Calculated properties

| compound | space group | functional | result |
|---|---|---|---|
| Ga2KLiS4 | I-4 | GAM | volume of the unit cell 387.3 Å³; number of formula units Z 2 |
| rhombohedral germanium telluride | - | GGA-PBEsol | volume of the unit cell (hexagonal axes, Z = 3) 157.2 Å³; volume per atom 26.20 Å³ |
| AuLi3S2 | Ibam | r2SCAN+rVV10 | volume of the unit cell (Z = 4) 403.4 Å³; volume per atom 16.81 Å³ |
| Ba3O4Sn | P21/c | r²SCAN | volume of the unit cell 682.6 Å³; number of atoms in the cell 32 |
| GaAl3O6 | Cm | PET-MAD-S 1.6 (machine-learned potential) | volume of the unit cell 193.8 Å³; number of atoms in the cell 20 |
| AlFeGa | I4mm | GGA-PBEsol | volume of the unit cell (Z = 2) 74.92 Å³; volume per atom 12.49 Å³ |
| AgTe2Tl | I-4m2 | r2SCAN+rVV10 | volume of the unit cell 234.0 Å³; number of formula units Z 2 |
| Pb3Sn2SeTe4 | Imm2 | MACE-MPA-0 (machine-learned potential) | volume of the unit cell 667.2 Å³; number of formula units Z 2; volume per atom 33.36 Å³ |
| Mo6Ti | C2/m | r²SCAN | volume of the unit cell (Z = 2) 219.3 Å³ |
| In4B3P6Sb | R3m | r2SCAN+rVV10 | volume of the unit cell (hexagonal axes) 854.1 Å³; number of formula units Z 3; volume per atom 20.34 Å³ |
| BaIn2Mg2N4 | P42/n | r²SCAN | volume of the unit cell 554.4 Å³; number of formula units Z 4 |
| LiSbSr | P63/mmc | HSE | volume of the unit cell 168.1 Å³; number of formula units Z 2; volume per atom 28.01 Å³ |
| α-magnesium sulfate | - | r²SCAN | volume of the unit cell (24 atoms) 264.7 Å³ |
| alpha-titanium aluminum carbide 312 | - | optB86b-vdW | volume of the unit cell 151.2 Å³; number of atoms in the cell 12 |
| Al3O7SrTb | Cmm2 | r²SCAN | volume of the unit cell (Z = 4) 621.6 Å³ |
| ordered PdGe0.25Si0.75 | Pm | GGA-PBEsol | volume of the unit cell 119.0 Å³; number of atoms in the cell 8; volume per atom 14.88 Å³ |